Computed values

When amorphous Ti0.74Nb0.2Pb0.06O2.04 is calculated with r²SCAN+rVV10 (remark: a learned potential made the glass), the 300 K min. thermal conductivity (Cahill-Pohl) is 1.1 W m⁻¹ K⁻¹, the κ_min (Cahill-Pohl, high-T limit) is 1.2 W m⁻¹ K⁻¹, the longitudinal sound speed cL is 5.61 km/s and the transverse acoustic velocity is 2.98 km/s.

When HoPr2K3Se6 (space group No. 12) is calculated with HSE06 (remark: 4f levels left out), the computed energy band gap is 2.65 eV.

When Cu2NiMn (space group No. 139) is calculated with r2SCAN, the unsigned quadrupole coupling constant (QCC) of Ni is 16.0 MHz, the highest nuclear quadrupole resonance frequency of nickel is 8.01 MHz, the Vzz(Cu) is -1.25 ×10²¹ V/m², the ηQ(Cu) is 0.00, the unsigned quadrupole coupling constant (QCC) of Cu is 6.63 MHz and the highest nuclear quadrupole resonance frequency of copper is 3.31 MHz.

We ran the RPA on formation and cohesion (on r²SCAN's orbitals) on n = 2 Ruddlesden–Popper Ti2Sr3O7 and found that its atomisation energy per atom within the random phase approximation (RPA) is 5.94 eV atom⁻¹.

When Li2CrF6 (space group P21/c) is calculated with r²SCAN+U, the rms displacement u_rms of Li along [100] at T = 298 K is 0.134 Å, the Li rms displacement from equilibrium along b, ⟨u_b²⟩^(1/2), at 298 K is 0.133 Å, the √⟨u_c²⟩ of Li at 298 K is 0.116 Å, the rms displacement u_rms of Cr along [100] at T = 298 K is 0.080 Å, the Cr rms displacement from equilibrium along b, ⟨u_b²⟩^(1/2), at 298 K is 0.080 Å and the √⟨u_c²⟩ of Cr at 298 K is 0.077 Å.

When NaMn3Cl8 (space group C2/m) is calculated with r²SCAN+U+rVV10, the stiffness matrix element C11 is 53.4 GPa, the stiffness matrix element C12 is 13.8 GPa, the stiffness matrix element C13 is 8.8 GPa, the stiffness matrix element C22 is 61.0 GPa, the stiffness matrix element C23 is 7.9 GPa and the stiffness matrix element C33 is 23.5 GPa.

We ran r2SCAN on Cu2Pt4Fe3 (space group No. 12) and found that its on-site magnetic moment m_Cu is 0.05 μ_B.

When LiTiPb2O6 (space group R3) is calculated with SevenNet-0 (machine-learned potential), the C44 is 33.97 GPa, the ν_VRH is 0.206, the polycrystalline longitudinal sound velocity is 3.735 km/s, the polycrystalline transverse sound velocity is 2.272 km/s and the elastic Debye temperature θD is 317.9 K.